When amorphous Ti-Zn-Nb-O (cation ratio Ti:Zn:Nb = 47:34:19) is calculated with r2SCAN+rVV10 (remark: a learned potential made the glass), the vibrational entropy at 300 K is 2.32 k_B per atom and the zero-point energy is 69.7 meV/atom.
We ran PET-OMat, harmonic, on a structure that the potential relaxed and DFT didn't on Ti4CoIr (space group F-43m) and found that its ratio of the lowest phonon gap's upper edge to its lower (1 if there is no gap) by a learned potential is 1, its zero-point energy by a learned potential is 32.8 meV per atom and its vibrational entropy at 298 K by a learned potential is 190.2 J/(mol K).
We ran PBEsol+DMFT on Sc4ZrTiO2 (space group P-3m1) (superlattice with a 2 + 2 repeat) (remark: doubtful: the k-mesh, or the interpolation on it, may be too coarse) and found that its electronic heat capacity coefficient γ is 15.224 mJ/(mol K²).
We ran PBEsol+DMFT on Y2Ni3P4 (space group P-4m2) and found that its electronic heat capacity coefficient γ is 6.624 mJ/(mol K²).
When Gd3OsAl3Ge2 (space group P-62m) is calculated with r²SCAN, the energy above hull is 0.0 meV/atom, the cohesive energy is 5.09 eV/atom, the states at Fermi level is 0.23 per eV per atom, the unenhanced Sommerfeld coefficient is 4.77 mJ/(mol K²), the density is 8.10 g/cm³ and the formation energy with spin-orbit coupling is -0.792 eV/atom.
Experiment gives Ba2GeTe5 (orthorhombic) a density of 5.863 g/cm³ (single crystal, X-ray density). We ran r2SCAN+rVV10 on Ba2GeTe5 (space group Pnma) and found that its energy above hull is 0.0 meV/atom, its cohesive energy is 3.75 eV/atom, its states at Fermi level is 0.13 per eV per atom, its unenhanced Sommerfeld coefficient is 2.48 mJ/(mol K²), its density is 5.77 g/cm³ and its formation energy with spin-orbit coupling is -1.119 eV/atom.
We ran r2SCAN+rVV10 on Ba2GaSnP (space group P21/m) and found that its vibrational entropy (50 K) is 39.0 J/(mol K), its vibrational entropy (100 K) is 93.5 J/(mol K), its vibrational entropy (200 K) is 167.5 J/(mol K), its vibrational entropy (298 K) is 214.5 J/(mol K), its vibrational entropy (600 K) is 299.5 J/(mol K) and its vibrational entropy (1000 K) is 363.0 J/(mol K).
We ran r²SCAN on SrCa3Mg4 (space group P4/mmm) and found that its energy above hull is 35 meV/atom, its cohesive energy is 1.93 eV/atom, its states at Fermi level is 0.84 per eV per atom, its unenhanced Sommerfeld coefficient is 15.92 mJ/(mol K²) and its density is 1.94 g/cm³.
When Ti5FeSb2 (space group I4/mcm) is calculated with PBEsol+DMFT at 600 K with a fixed double counting, the magnetic ions' share of the states at the poorer edge of the gap by DMFT, taken as 0 if there is no gap or a wide band sets it is 0.00 % and the electronic heat capacity coefficient by DMFT is 35.44 mJ/(mol K²).
We ran PBEsol+DMFT on Cr3WTi2C6 (space group C2/m) (-4.5% uniaxial deformation along [010], cell otherwise fixed) and found that its electronic heat capacity coefficient γ is 32.38 mJ/(mol K²).
We ran r²SCAN on Zr2Mn (space group C2/m) and found that its energy above hull is 77 meV/atom, its cohesive energy is 4.88 eV/atom, its states at Fermi level is 0.92 per eV per atom, its unenhanced Sommerfeld coefficient is 6.51 mJ/(mol K²) and its density is 6.36 g/cm³.
When iron-nickel-boron glass (75 at.% Fe, 5 at.% Ni and 20 at.% B) is calculated with r²SCAN (remark: a learned potential made the glass), the vibrational entropy at 300 K is 2.99 k_B per atom and the zero-point energy is 48.6 meV/atom.
We ran r²SCAN on LaAl3Si (space group I4mm) and found that its energy above hull is 51 meV/atom, its cohesive energy is 4.27 eV/atom, its states at Fermi level is 0.39 per eV per atom, its unenhanced Sommerfeld coefficient is 4.65 mJ/(mol K²) and its density is 4.08 g/cm³.
We ran r2SCAN+rVV10 on amorphous Zn-Si-Ga-O (cation ratio Zn:Si:Ga = 55:30:15) (remark: a learned potential made the glass) and found that its vibrational entropy at 300 K is 2.36 k_B per atom and its zero-point energy is 77.3 meV/atom.
Experiment gives Fe3Al (DO3, Fm-3m) a density of 6720 kg/m³ (nominal Fe3Al, alloy listed with about 2.5 wt% Cr and 1 wt% Nb). When L12 Fe3Al (space group Pm-3m) is calculated with r²SCAN, the energy above hull is 12 meV/atom, the cohesive energy is 4.57 eV/atom, the states at Fermi level is 0.38 per eV per atom, the unenhanced Sommerfeld coefficient is 3.60 mJ/(mol K²) and the density is 6.68 g/cm³.
We ran r²SCAN on Ta3B2 (space group P4/mbm) and found that its specific heat at 300 K is 0.180 J/(g K) and its electrons part of heat capacity is 1.0 J/(mol K).
We ran r²SCAN on Hf2TaSn (space group P4/mmm) and found that its energy above hull is 58 meV/atom, its cohesive energy is 6.22 eV/atom, its states at Fermi level is 0.55 per eV per atom, its unenhanced Sommerfeld coefficient is 5.20 mJ/(mol K²), its density is 13.21 g/cm³ and its formation energy with spin-orbit coupling is -0.235 eV/atom.
We ran r2SCAN+rVV10 on Ba2MnScTe5 (space group Cmc2_1) and found that its vibrational entropy (50 K) is 83.7 J/(mol K), its vibrational entropy (100 K) is 190.8 J/(mol K), its vibrational entropy (200 K) is 329.4 J/(mol K), its vibrational entropy (298 K) is 415.8 J/(mol K), its vibrational entropy (600 K) is 570.6 J/(mol K) and its vibrational entropy (1000 K) is 684.9 J/(mol K).
We ran r²SCAN on MgPdAu (space group P6_3/mmc) and found that its energy above hull is 49 meV/atom, its cohesive energy is 3.63 eV/atom, its states at Fermi level is 0.29 per eV per atom, its unenhanced Sommerfeld coefficient is 2.07 mJ/(mol K²), its density is 11.05 g/cm³ and its formation energy with spin-orbit coupling is -0.552 eV/atom.
We ran r²SCAN on CaAuSb (space group P6_3/mmc) and found that its energy above hull is 6 meV/atom, its cohesive energy is 3.60 eV/atom, its states at Fermi level is 0.04 per eV per atom, its unenhanced Sommerfeld coefficient is 0.24 mJ/(mol K²), its density is 7.75 g/cm³ and its formation energy with spin-orbit coupling is -0.923 eV/atom.
We ran r²SCAN on V2Rh3Cu (space group P2/m) and found that its energy above hull is 80 meV/atom, its cohesive energy is 5.22 eV/atom, its states at Fermi level is 0.73 per eV per atom, its unenhanced Sommerfeld coefficient is 10.32 mJ/(mol K²) and its density is 9.84 g/cm³.
We ran r²SCAN on Nb2V3As2 (space group C2/m) and found that its energy above hull is 85 meV/atom, its cohesive energy is 5.15 eV/atom, its states at Fermi level is 0.59 per eV per atom, its unenhanced Sommerfeld coefficient is 9.66 mJ/(mol K²) and its density is 7.61 g/cm³.
We ran r2SCAN+rVV10 on ordered Hg0.75Cd0.25Se (space group I-42m) and found that its energy above hull is 22 meV/atom, its cohesive energy is 2.15 eV/atom, its states at Fermi level is 0.003 per eV per atom, its unenhanced Sommerfeld coefficient is 0.016 mJ/(mol K²), its density is 7.41 g/cm³ and its formation energy with spin-orbit coupling is -0.359 eV/atom.
Experiment gives PbO2 (P42/mnm) a heat capacity of 64.64 J/(mol K) (298 K). When PbO2 (space group C2/m) is calculated with r²SCAN, the isochoric heat capacity (50 K) is 14.4 J/(mol K), the isochoric heat capacity (100 K) is 29.4 J/(mol K), the isochoric heat capacity (200 K) is 50.4 J/(mol K), the isochoric heat capacity (298 K) is 60.9 J/(mol K), the isochoric heat capacity (600 K) is 70.8 J/(mol K) and the isochoric heat capacity (1000 K) is 73.2 J/(mol K).